RbCoSe2 [#119] was studied in PBEsol+DMFT, where its electronic specific-heat coefficient γ equals 9.692 mJ/(mol K²).